Simulation summary

r²SCAN+U run on K4Fe12O19(OH)2 [C2/m] finished: compression modulus = 106 GPa